Calculated properties

Within optB86b-vdW, Tl3VS4 in I-43m is found to have a volume of the conventional unit cell of 425.8 Å³ and a number of formula units Z of 2. Within r2SCAN meta-GGA, YSF in R-3m is found to have a volume of the conventional unit cell (hexagonal axes, 18 atoms) of 351.4 Å³ and a volume per atom of 19.52 Å³. Within DFT (PBEsol), YZn3Ga4 in P4/mmm is found to have a volume of the conventional unit cell of 140.7 Å³, a number of formula units Z of 1 and a volume per atom of 17.59 Å³. CuAu-I ordered InGaAs2 was studied in DFT-LDA, where its volume of the conventional unit cell equals 99.43 Å³ and its number of formula units Z equals 1. Within r2SCAN meta-GGA, Ca3Pt7Si4 in C2/m is found to have a volume of the conventional unit cell (Z = 2) of 474.9 Å³. α-Zr was studied in WC, where its volume of the conventional unit cell (2 atoms) equals 45.12 Å³. Within r2SCAN meta-GGA, AgMg3Zn2 in Amm2 is found to have a volume of the conventional unit cell (12 atoms) of 211.6 Å³ and a volume per atom of 17.63 Å³. calcite-type FeBO3 was studied in r2SCAN+U+rVV10, where its volume of the conventional unit cell (hexagonal axes, 30 atoms) equals 268.2 Å³. Mg2ScCu3 in P4/mmm was studied in r2SCAN meta-GGA, where its volume of the conventional unit cell equals 95.18 Å³ and its number of atoms in the cell equals 6. In2SbSe in P4/mmm was studied in PET-OMAD-S (machine-learned potential), where its volume of the conventional unit cell equals 103.1 Å³, its number of formula units Z equals 1 and its volume per atom equals 25.77 Å³. CaIrO3-type MgGeO3 was studied in r2SCAN meta-GGA, where its volume of the conventional unit cell (20 atoms) equals 181.8 Å³. TaMoTc2 in Fm-3m was studied in r2SCAN meta-GGA, where its volume of the conventional unit cell equals 247.4 Å³ and its number of atoms in the cell equals 16. Within PET-MAD-S 1.6 (machine-learned potential), Hf2TiCN2 in Pm is found to have a volume of the conventional unit cell of 135.1 Å³ and a number of atoms in the cell of 12. Within PW91, wurtzite AlN in P6_3mc is found to have a volume of the conventional unit cell (4 atoms) of 42.48 Å³. Mg6Ni3Fe2O12 in P-3m1 was studied in r2SCAN+U, where its volume of the conventional unit cell equals 665.9 Å³, its number of atoms in the cell equals 69 and its volume per atom equals 9.650 Å³. Within DFT (PBEsol), CaRhO6I in P312 is found to have a volume of the conventional unit cell of 115.8 Å³, a number of formula units Z of 1 and a volume per atom of 12.87 Å³.